Computed values

At the r2SCAN with HSE06 band edges level, Li on Cd's site in HgCd2O3 (space group R-3m) (in equilibrium with the phases into which the crystal would decompose) shows a defect formation energy E^f for a mid-gap Fermi level of 1.55 eV.
According to r2SCAN with HSE06 band edges, Se substituting for P in Ag₃P₁₁ (space group #8) (site 2a at 0.81 0 0.04, in the growth that favours it most) has a defect formation energy E^f for a mid-gap Fermi level of 0.86 eV.
According to r2SCAN with HSE06 band edges, S substituting for F in AuFO (space group #148) (in equilibrium with the phases into which the crystal would decompose) has a defect formation energy E^f for a mid-gap Fermi level of 5.70 eV.
At the r2SCAN+rVV10 with HSE06 band edges level, a Rb-on-Tl antisite defect in I₅Rb₃Tl₂ (space group #12) (in the growth that favours it most) shows a defect formation energy E^f for a mid-gap Fermi level of 0.00 eV.
According to r2SCAN with HSE06 band edges, H at an interstitial site in Bi₂F₂O₉Rb₂Se₃ (space group #8) (in the growth that favours it most) has a defect formation energy E^f for a mid-gap Fermi level of 1.03 eV.
According to r2SCAN with HSE06 band edges, B vacancy in Li4Ca(BO3)2 (space group Pnnm) (in the growth that favours it most) has a defect formation energy E^f for a mid-gap Fermi level of 2.70 eV.
At the r2SCAN with HSE06 band edges level, Se vacancy in Cu2MgSnSe4 (space group I-4) (in the growth that favours it most) (remark: further charges may be stable) shows a defect formation energy E^f for a mid-gap Fermi level of 1.44 eV.
At the r2SCAN+rVV10 with HSE06 band edges level, Cl on S's site in rock-salt BaS (space group Fm-3m) (in the growth that favours it most) shows a defect formation energy E^f for a mid-gap Fermi level of -1.29 eV.
At the r2SCAN with HSE06 band edges level, the O self-interstitial in MgO₅Sn₂ (space group #63) (in the growth that favours it most) shows a defect formation energy E^f for a mid-gap Fermi level of 2.59 eV.
At the r2SCAN+rVV10 with HSE06 band edges level, Sr substituting for Ag in AgCsHfTe₃ (space group #11) (in the growth that favours it most) shows a defect formation energy E^f for a mid-gap Fermi level of 2.25 eV.
At the r2SCAN+rVV10 with HSE06 band edges level, a Ca-on-Mg antisite defect in As₂Ca₂Mg (space group #36) (in the growth that favours it most) shows a defect formation energy E^f for a mid-gap Fermi level of 0.71 eV.
According to r2SCAN with HSE06 band edges, a vacancy on the O sublattice in double perovskite Ba₂NbO₆Tm (in the growth that favours it most) (remark: further charges may be stable) has a defect formation energy E^f for a mid-gap Fermi level of -1.49 eV.
At the r2SCAN+rVV10 with HSE06 band edges level, vanadium substituting for Sn in Mg₄Se₆Sn (space group #9) (in the growth that favours it most) shows a defect formation energy E^f for a mid-gap Fermi level of 0.48 eV.
According to r2SCAN+rVV10 with HSE06 band edges, Al substituting for Si in orthorhombic Se₂Si (in the growth that favours it most) (remark: further charges may be stable) has a defect formation energy E^f for a mid-gap Fermi level of 0.21 eV.
At the r2SCAN with HSE06 band edges level, an In-on-Ba antisite defect in Ba₃In₂O₆ (space group #139) (site 2a at 0 0 0, in the growth that favours it most) shows a defect formation energy E^f for a mid-gap Fermi level of 0.31 eV.
According to r2SCAN with HSE06 band edges, a vacancy on the Zn sublattice in O₆PtSr₃Zn (space group #167) (in the growth that favours it most) (remark: further charges may be stable) has a defect formation energy E^f for a mid-gap Fermi level of -0.34 eV.
At the r2SCAN with HSE06 band edges level, La on Sr's site in SrAl2O4 (space group P21) (site 2a at 0.2 0 0.03, in the growth that favours it most) (remark: further charges may be stable) shows a defect formation energy E^f for a mid-gap Fermi level of -1.11 eV.
According to r2SCAN with HSE06 band edges, the O self-interstitial in ordered Ga₁.₅Al₀.₅O₃ (space group #148) (in the growth that favours it most) has a defect formation energy E^f for a mid-gap Fermi level of 4.38 eV.
According to r2SCAN with HSE06 band edges, Mg substituting for Al in ordered In₀.₅Al₀.₅N (space group #122) (in equilibrium with the phases into which the crystal would decompose) has a defect formation energy E^f for a mid-gap Fermi level of 1.39 eV.
According to r2SCAN with HSE06 band edges, a Ga-on-Zn antisite defect in stannite-type CuGaSe₄Zn₂ (in the growth that favours it most) has a defect formation energy E^f for a mid-gap Fermi level of 0.23 eV.
At the r2SCAN with HSE06 band edges level, a vacancy on the Cu sublattice in Cu₂HgSSe₃Sn (space group #8) (in the growth that favours it most) shows a defect formation energy E^f for a mid-gap Fermi level of 0.53 eV.
At the r2SCAN with HSE06 band edges level, H at an interstitial site in ordered ZnSe₀.₂₅S₀.₇₅ (space group #160) (in the growth that favours it most) shows a defect formation energy E^f for a mid-gap Fermi level of 2.18 eV.
According to r2SCAN with HSE06 band edges, a vacancy on the Sn sublattice in wurtz-stannite CdLi₂S₄Sn (in the growth that favours it most) (remark: further charges may be stable) has a defect formation energy E^f for a mid-gap Fermi level of 2.30 eV.
According to r2SCAN+rVV10 with HSE06 band edges, F on Te's site in Zn2TeSe (space group P-4m2) (in the growth that favours it most) has a defect formation energy E^f for a mid-gap Fermi level of 1.24 eV.
At the r2SCAN with HSE06 band edges level, C substituting for N in cubic Mg₃N₂ (site 8a at 0 0 0, in the growth that favours it most) shows a defect formation energy E^f for a mid-gap Fermi level of 1.88 eV.
According to r2SCAN with HSE06 band edges, Mg substituting for In in Ca₃InP₃ (space group #62) (in the growth that favours it most) has a defect formation energy E^f for a mid-gap Fermi level of 0.02 eV.
At the r2SCAN+rVV10 with HSE06 band edges level, Al substituting for Zn in BeTe₄Zn₃ (space group #121) (site 4d at 0 0.5 0.25, in the growth that favours it most) shows a defect formation energy E^f for a mid-gap Fermi level of 0.56 eV.
According to r2SCAN with HSE06 band edges, O vacancy in Ba5Si8O21 (space group C2/c) (site 8f at 0.2 0.39 0.65, in the growth that favours it most) (remark: further charges may be stable; The perfect crystal gains by a distortion that a defect or a carrier set off in another calculation, so it is probably unstable at 0 K, and these numbers are for the undistorted form) has a defect formation energy E^f for a mid-gap Fermi level of 0.84 eV.
At the r2SCAN with HSE06 band edges level, Si substituting for As in As₂MgO₈Zn₂ (space group #14) (in the growth that favours it most) shows a defect formation energy E^f for a mid-gap Fermi level of 1.26 eV.
According to r2SCAN with HSE06 band edges, a vacancy on the O sublattice in ordered Mg₀.₂₅Zn₀.₇₅O (space group #8) (site 2a at 0.31 0 0.3, in the growth that favours it most) (remark: further charges may be stable) has a defect formation energy E^f for a mid-gap Fermi level of 0.43 eV.
According to r2SCAN+rVV10 with HSE06 band edges, a vacancy on the Mg sublattice in ordered KMgAs₀.₅P₀.₅ (space group #99) (in the growth that favours it most) has a defect formation energy E^f for a mid-gap Fermi level of 1.59 eV.